First-principles data

- La4FeOS6 [#186]: DFT-r2SCAN mean electron mass 6.40 electron masses
- CaAl3Zn [#107], at the lattice parameters of CaMg3Zn: DFT-HSE06 computed band gap 0.00 eV
- PbMg8Cd15S24 [P1], (010) surface: DFT-r2SCAN surface energy 0.38 J/m²
- ZrAl3-type Pd3In: DFT-r2SCAN plasma frequency 3.25 eV, rms Fermi velocity 6.36 ×10⁵ m/s, resistivity times mean free path 31.1 ×10⁻¹⁶ Ω m², lowest plasma frequency 3.15 eV, highest plasma frequency 3.31 eV, resistivity times mean free path along best axis 29.3 ×10⁻¹⁶ Ω m²
- epsilon-In2S3: DFT-HSE06 computed least direct gap 1.70 eV, computed band gap with spin-orbit coupling 1.46 eV, density 4.89 g/cm³, energy above competing phases 33 meV/atom [experimental value: In2S3 (β, I41/amd): smallest direct gap = 2.03 eV (300 K, optical), band gap = 2.0 eV, density = 4.61 g/cm³]
- Sc3P(110) surface [#62]: DFT-r2SCAN surface energy 1.47 J/m²
- GaAs, N_As-Se_As pair: DFT-HSE06 (remark: shallow levels aren't counted) highest stable charge 1 e
- Ba2CaNbO6 [C2/m]: DFT-r2SCAN (remark: without LO-TO splitting) top optical phonon 753 cm⁻¹
- HgPbP14 [#62], point defect V_Hg: r2SCAN with HSE06 band edges (remark: further charges may be stable) zero phonon line (electron capture at charge 0) 1.07 eV, relaxation energy (electron capture at charge 0) 0.55 eV, mean phonon energy (electron capture at charge 0) 17 meV, lower bound on the Huang Rhys factor (electron capture at charge 0) 31.9, classical barrier to nonradiative capture (electron capture at charge 0) 0.13 eV, emission peak if radiative (electron capture at charge 0) 0.53 eV
- ordered Hf0.5Zr0.5SSe [#11], sheet, 1-layer: r2SCAN+D3(BJ)-ATM cleavage energy 0.26 J/m²
- AlB2-type CaGa2 [P6/mmm]: DFT-r2SCAN interband ε2 (3 eV) 11, interband ε2 (5 eV) 6.9
- LiBSnO4 [I-4]: DFT (LDA) computed band gap 3.04 eV
- NaAu2O4 [#88]: DFT-r2SCAN volume 13.7 Å³ per atom
- ordered Ba0.5Sr0.5F2 [#141]: DFT-r2SCAN highest phonon frequency 363 cm-1, highest longitudinal phonon frequency at gamma 363 cm-1, mean phonon frequency 197 cm-1, Debye temperature of the mean phonon frequency 378 K, widest phonon gap 18 cm-1, zero point energy 36.7 meV/atom
- ordered CaPd2Ga1.5Al0.5 [#115]: DFT-r2SCAN (remark: metallic, and in good metals electrons carry most of the heat) bulk over shear modulus 4.17, longitudinal sound speed 4.37 km/s, transverse sound speed 1.86 km/s, mean sound speed 2.11 km/s, Debye temperature 236 K, minimum lattice thermal conductivity 0.64 W/(m K)
- LaPt2Ga [#62]: DFT-r2SCAN density of states within about 0.4 eV of the Fermi level 0.489 states/eV per atom
- ZnSe (110) deposited on Ba3MgNb2O9 (11-20): r2SCAN+rVV10 work of separation 0.874 J/m², shortest distance across 1.98 Å, interface dipole 1.33 eV
- Ta9Sn2Pb [C2/m], -2.4% biaxial strain in the (100) plane: PET-OMAD-S (machine-learned potential) energy relative to the unstrained cell 10.13 meV/atom, mean in-plane stress, positive in tension -2.624 GPa
- PbTi2O5 [Pmmn], at 3 GPa: DFT-HSE06 computed band gap 3.25 eV
- KMnIn2Cl5 [#36]: r2SCAN+U+rVV10 electrons per atom (filled shells, In 5p) 0.8, electrons per atom (filled shells, Cl 3p) 5.6, band centre from the valence band top (filled shells, Cl 3p) -2.96 eV
- CaBiSbO6 [#149]: mTASK mean electron mass 0.63 electron masses
- Rh2MoO6(001) surface [#136], 13.5 Å slab: DFT-HSE06 surface ionization energy 4.26 eV
- RbGeVSe3 [P21/m]: r2SCAN+rVV10 other spins edge below the valence band top 0.15 eV, other spins edge above the conduction band bottom 0.84 eV
- Au2PdIn [#216]: DFT-r2SCAN plasma frequency 8.37 eV, rms Fermi velocity 12.2 ×10⁵ m/s, resistivity times mean free path 8.59 ×10⁻¹⁶ Ω m²